{"formula": "Ta4SiTe4", "sg": "Pbam, no. 55", "xc": "r2SCAN+rVV10", "N(EF) [per eV per atom]": 0.081}
{"formula": "Ba2AgSe3", "sg": "Cmcm", "xc": "r2SCAN+rVV10", "N(EF) [per eV per atom]": 0.62}
{"formula": "DyCo2Ge2", "sg": "I4/mmm, no. 139", "xc": "r²SCAN", "N(EF) [per eV per atom]": 0.49}
{"formula": "SrCuAg", "sg": "P-6m2, no. 187", "xc": "r²SCAN", "N(EF) [per eV per atom]": 0.36}
{"formula": "MgPt2Al2", "sg": "Pmmn, no. 59", "xc": "r²SCAN", "N(EF) [per eV per atom]": 0.41}
{"formula": "Mg5AgAu2In2", "sg": "P4/mbm", "xc": "r²SCAN", "N(EF) [per eV per atom]": 0.32}
{"formula": "Sc2Hf", "sg": "C2/m", "xc": "r²SCAN", "N(EF) [per eV per atom]": 0.75}
{"formula": "Zr4Zn2C", "sg": "Fd-3m", "xc": "r²SCAN", "N(EF) [per eV per atom]": 0.52}
{"formula": "antiperovskite Mn3RhN", "sg": "Pm-3m", "xc": "r²SCAN", "N(EF) [per eV per atom]": 0.39}
{"formula": "YNi2Zn2", "sg": "I4/mmm, no. 139", "xc": "r²SCAN", "N(EF) [per eV per atom]": 0.51}
{"formula": "Sr2LaZn2As4", "sg": "C2/m, no. 12", "xc": "r2SCAN+rVV10", "N(EF) [per eV per atom]": 0.26}
{"formula": "CaNb6Sn6", "sg": "P6/mmm, no. 191", "xc": "r²SCAN", "N(EF) [per eV per atom]": 0.38}
{"formula": "Sc3MgIr4", "sg": "R-3m", "xc": "r²SCAN", "N(EF) [per eV per atom]": 0.36}
{"formula": "Pd15AuBi4", "sg": "P4/mmm", "xc": "r²SCAN", "N(EF) [per eV per atom]": 0.31}
{"formula": "OsBe4Si", "sg": "F-43m, no. 216", "xc": "r²SCAN", "N(EF) [per eV per atom]": 0.004}
{"formula": "ordered BaGa1.5Al0.5", "sg": "Cm, no. 8", "xc": "r²SCAN", "N(EF) [per eV per atom]": 0.13}
{"formula": "Sc4Co2Ga5", "sg": "P2/m, no. 10", "xc": "r²SCAN", "N(EF) [per eV per atom]": 0.51}
{"formula": "AuVI6", "sg": "C2/m, no. 12", "xc": "r2SCAN+U+rVV10", "N(EF) [per eV per atom]": 0.43}
{"formula": "Zr2Mn4P3", "sg": "P-62m, no. 189", "xc": "r²SCAN", "N(EF) [per eV per atom]": 0.44}
{"formula": "RhGa2", "sg": "Pnma, no. 62", "xc": "r²SCAN", "N(EF) [per eV per atom]": 0.18}
{"formula": "BaLaMg10", "sg": "Pmmm, no. 47", "xc": "r²SCAN", "N(EF) [per eV per atom]": 0.55}
{"formula": "ZrNi6Zn5", "sg": "P2/m, no. 10", "xc": "r²SCAN", "N(EF) [per eV per atom]": 0.43}
{"formula": "Cu2TaSe4", "sg": "P-42m, no. 111", "xc": "r2SCAN+rVV10", "N(EF) [per eV per atom]": 0.60}
{"formula": "CoNi2", "sg": "Pnma", "xc": "r²SCAN", "N(EF) [per eV per atom]": 0.65}